Computed values

* CuNiPt2O6 (Cmmm): r²SCAN+U formation energy relative to the convex hull 33 meV/atom, ρ_calc 9.59 g/cm3, DFT+SOC formation energy -0.826 eV atom⁻¹
* CsGdNiO3 (Cmcm): r²SCAN+U m_e* 6.30 m_e
* Y4IrIn (F-43m), single In ↔ Ir site swap, charge: 0: r2SCAN total energy change on exchanging the positions of two nearby atoms 1.41 eV
* FeZn (P4/mmm): r2SCAN saturation magnetic polarisation J_s 1.17 T, spin polarization ratio at the Fermi level -38 %
* cubic perovskite CsYbCl3 (Pm-3m): HSE06 calculated band gap 3.00 eV
* SrAuScS3 (P21/m): r2SCAN cell volume per atom 21.9 Å^3/atom
* GdBiO4 (P21/c), at 600 K: r2SCAN κ_L 1.7 W/m·K, k_L (no isotope scattering) 1.7 W/m·K, lattice thermal conductivity at a crystallite size of 100 nm 1.5 W/m·K, phononic thermal diffusivity 0.59 mm²/s, volumetric specific heat at constant volume 2.83 MJ/(m³ K), heat-capacity-weighted anharmonic linewidth-to-frequency ratio in percent 5.2
* BaIrZn3 (P4/nmm): r2SCAN 5p orbital population per Ba atom (occupied states) 6.0, Ba 5p-band center vs. E_F (occupied states) -14.09 eV, 5d orbital population per Ir atom (occupied states) 8.7, Ir 5d-band center vs. E_F (occupied states) -2.40 eV, 3d orbital population per Zn atom (occupied states) 10, Zn 3d-band center vs. E_F (occupied states) -6.92 eV
* film of orthorhombic CaSc2O4(100) on monoclinic AlNbO4(001): r²SCAN+rVV10 with HSE06 band edges valence band offset (CaSc2O4 relative to AlNbO4) 1.93 eV, conduction band offset (CaSc2O4 relative to AlNbO4) 2.01 eV
* VRhPt (C2/m): r2SCAN average Bader charge of V 1.29 e, average Bader charge of Rh -0.38 e, average Bader charge of Pt -0.91 e
* NbPt7 (C2/m): r2SCAN (remark: metallic, and in good metals electrons carry most of the heat) bulk modulus divided by modulus of rigidity 2.90, longitudinal speed of sound 4.48 km/s, shear wave velocity 2.18 km/s, mean acoustic wave velocity 2.45 km/s, Debye temp. 292 K, minimum lattice thermal conductivity 0.79 W/m·K
* 4H-SiC (P63mc), C on Si's site next to O on C's site: r2SCAN (2+/+) charge transition level above the VBM 0.90 eV, (+/0) charge transition level above the VBM 2.15 eV
* Hf4BiAsP2 (P-6m2): r2SCAN bulk elastic modulus 132 GPa
* AgCuIn2Se4 (I-4): r²SCAN+rVV10 G-modulus 17.1 GPa, modulus of elasticity 46.7 GPa, Poisson coefficient 0.37, ρ_calc 5.76 g/cm3, K 59.4 GPa, A_U 0.99
* Ti4AsSe5 (C2/m): HSE06 maximum absolute local magnetic moment on Ti (atomic-sphere integration) 0.78 μ_B
* LiGeBO4 (I-4), Al at the Ge position: HSE06 (+/0) charge transition level above the VBM 0.20 eV, (+/0) charge transition level below the CBM 6.59 eV, (0/−) charge transition level above the VBM 1.41 eV, (0/−) charge transition level below the CBM 5.37 eV